Simulation summary

* LiZnNb3O9 [P3c1]: r2SCAN meta-GGA density 5.04 g/cm³, energy above competing phases 46 meV/atom, cohesive energy 6.08 eV/atom
* beta-cesium lead bromide: HSE06 hybrid DFT computed band gap 2.4 eV
* Li3IBr2 [Cmc21]: r2SCAN meta-GGA density 3.09 g/cm³, energy above competing phases 4 meV/atom, cohesive energy 3.06 eV/atom
* titanium orthosilicate (TiSiO4) [I-4m2, tetragonal]: PET-OMat-S (machine-learned potential) elastic constant C44 85.36 GPa, Poisson's ratio (Hill average) 0.310, longitudinal speed of sound in a polycrystal 9.268 km/s, transverse speed of sound in a polycrystal 4.865 km/s, elastic Debye temperature 743.4 K
* YNiSi2 [Cmcm]: r2SCAN meta-GGA density 5.19 g/cm³, cohesive energy 5.34 eV/atom, states at Fermi level 0.47 per eV per atom
* nickel (Ni): EAM (force field) shear modulus (Hill average) 79.87 GPa, Young's modulus (Hill average) 208.9 GPa, elastic constant C11 233.3 GPa, elastic constant C12 154.7 GPa, elastic constant C44 127.9 GPa, Poisson's ratio (Hill average) 0.308; vs experiment: shear modulus = 79 GPa (fcc, polycrystal), Young's modulus = 210 GPa (approximate), C11 = 246.5 GPa (cubic, single crystal, 298 K), C12 = 147 GPa (fcc, single crystal), C44 = 123.5 GPa (single crystal, 298 K), Poisson's ratio = 0.3 (annealed)
* Fr2CsTe2 [R-3m, rhombohedral]: r2SCAN meta-GGA density 5.05 g/cm³, energy above competing phases 22 meV/atom
* rock-salt hafnium carbide [Fm-3m, cubic]: DFT (PBEsol) volume 12 Å³ per atom
* Ca3PCl3 [Pm-3m, cubic], (001) in-plane biaxial strain of -1.5%: DFT (PBEsol) (remark: without LO-TO splitting) highest zone-center phonon 302 cm⁻¹
* Ca2La3Pb3 [P6_3/mcm, hexagonal]: r2SCAN meta-GGA volume 34 Å³ per atom
* EuPt4B [P6/mmm, hexagonal]: DFT (PBE) shear modulus 54 GPa, Young's modulus 147 GPa
* AgGe2P3 [Cc, monoclinic]: HSE06 hybrid DFT computed band gap 0.4 eV
* AuGa2 [Fm-3m]: DFT (PBEsol) formation energy -0.2 eV per atom
* LiSnP [P4/nmm]: DFT (PBEsol) lowest optical phonon at the zone centre (negative if imaginary) 24.69 cm⁻¹
* BiNbS2Se2 [Pm, monoclinic], 2D sheet, 3 layers thick: PBE+D3(BJ) cleavage energy 0.4 J/m²
* In2Hf2O7 [C2/m]: DFT (PBEsol) formation energy -2.6 eV per atom
* Sr3MgTiN4 [Pnna, orthorhombic]: HSE06 hybrid DFT computed band gap 2.8 eV
* BiB3S6 [P-6c2, hexagonal]: r2SCAN meta-GGA electronic permittivity 5.72
* AlB2-type magnesium diboride, P = 5 GPa: PET-OMat-S (machine-learned potential) (remark: without LO-TO splitting) highest zone-center phonon 700 cm⁻¹
* NbWMo2S8 [Pm, monoclinic]: RPBE (remark: doubtful) density of states within about 0.4 eV of the Fermi level 0.233 states/eV per atom
* TlCu3S2 [C2/m, monoclinic]: HSE06 hybrid DFT computed band gap 1.1 eV
* Ba4SbTe2F7 [R3m]: HSE06 with spin-orbit coupling band gap with spin-orbit coupling in HSE06 0.64 eV, spin splitting at the valence edge in HSE06 24 meV, Rashba coefficient of the valence edge in HSE06 0.41 eV Å, share of the valence edge's spins on one axis in HSE06 50 %, overall share of the valence edge's spins on one axis in HSE06 50 %, spin splitting at the conduction edge in HSE06 10 meV
* CsPtF6 [R-3m, rhombohedral]: r2SCAN meta-GGA largest atomic moment 0.40 μB, magnetisation 0.00 T
* LTB (Li2B4O7) [P-1, triclinic]: HSE06 hybrid DFT computed band gap 7.4 eV; vs experiment: Li2B4O7 (I41cd): optical gap = 7.3 eV (absorption edge)
* antifluorite Rb2Te [Fm-3m]: DFT-LDA volume 48 Å³ per atom
* Sc2NiGa8 [P4/mmm]: r2SCAN meta-GGA density 6.56 g/cm³, energy above competing phases -4 meV/atom, cohesive energy 3.71 eV/atom, states at Fermi level 0.29 per eV per atom
* LiBe(CO3)F [Cc, monoclinic]: HSE06 hybrid DFT magnetic moment 0.0 μB per atom
* YGa2 [P6/mmm, hexagonal]: LAK density of states within about 0.2 eV of the Fermi level 0.363 states/eV per atom, mean Fermi velocity 6.971 10⁵ m/s
* K4HgSb2 [R-3m]: r2SCAN+rVV10 lowest optical vibration at Γ 24 cm⁻¹, highest vibration at Γ, with the longitudinal shift 203 cm⁻¹
* Sn2GeSi [P-4m2], +1.2% biaxial strain in the (001) plane: B3PW91 computed band gap 0.2 eV
* B2NP [Cm, monoclinic], +0.75% strain applied along the [010] axis: GFN1-xTB (tight binding) energy relative to the unstrained cell 0.800 meV/atom, uniaxial stress, positive in tension 3.517 GPa
* L21 ScPd2Al: DFT (PBEsol) density 7.540 g/cm³, mean distance to the nearest neighbour 2.731 Å, lattice constant a 6.307 Å, mean distance from the Al site to its 8 nearest neighbours 2.731 Å